Computed values

Within r²SCAN+rVV10, HgIn2S4 in Fd-3m is found to have a net moment of 0.00 μB/atom.
LiFeF4 in #148 was studied in DFT-r2SCAN, where its net moment equals 0.00 μB/atom.
bismuth orthoborate in #182 was studied in DFT-r2SCAN, where its net moment equals 0.00 μB/atom.
Within DFT-r2SCAN, CaAu3Ge2 in #74 is found to have a net moment of 0.00 μB/atom.
LaB2C6 in #191 was studied in DFT-r2SCAN, where its net moment equals 0.00 μB/atom.
Li2AgH2 in #139 was studied in DFT-r2SCAN, where its net moment equals 0.00 μB/atom.
NaVH4 in #123 was studied in DFT-r2SCAN, where its net moment equals 0.00 μB/atom.
Within DFT-HSE06, Ba2PbHfO6 in Fm-3m is found to have a net moment of 0.00 μB/atom.